[r²SCAN-L] FrPtH2 (Cmcm): cell volume = 369.9 Å³, number of atoms in the cell = 16
[DFT-HSE06] NaUO4 (R-3m): cell volume (hexagonal axes, 18 atoms) = 241.1 Å³, volume per atom = 13.39 Å³
[r²SCAN+rVV10] In3Ag2Y2 (C2/m): cell volume = 323.1 Å³, number of formula units Z = 2, volume per atom = 23.08 Å³
[r²SCAN+rVV10] Zr2N2Po (P-3m1): cell volume = 86.40 Å³, number of formula units Z = 1, volume per atom = 17.28 Å³
[SOGGA] Al2GaP3 (I-4m2): cell volume (12 atoms) = 242.3 Å³
[DFT-HSE06] AlInZnO4 (Cmcm): cell volume = 322.3 Å³, number of formula units Z = 4
[DFT-PBEsol] Ca2In4S5O3 (Cm): cell volume = 535.4 Å³, number of atoms in the cell = 28
[PBEsol+D3(BJ)] CdMgSe2 (P3m1): cell volume = 105.5 Å³, number of formula units Z = 1
[r²SCAN+rVV10] Fe3MnWGe (Amm2): cell volume (Z = 4) = 308.6 Å³
[AM05] δ-TaN (Fm-3m): cell volume (Z = 4) = 83.54 Å³, volume per atom = 10.44 Å³
[PBE0] CdSiO3 (P21/c): cell volume (60 atoms) = 768.0 Å³
[DFT-HSE06] GaIn4P3As2 (Imm2): cell volume (20 atoms) = 507.7 Å³
[MACE-MPA-0 (machine-learned potential)] Mo2HfSi2C5 (P3m1): cell volume = 125.9 Å³, number of formula units Z = 1
[DFT-r2SCAN] IrWZrHf (F-43m): cell volume (Z = 4) = 284.7 Å³
[r²SCAN+U] MnCoO2 (I-42d): cell volume = 200.5 Å³, number of formula units Z = 4
[rev-vdW-DF2] Mo2STe2Se (Pm): cell volume (6 atoms) = 136.3 Å³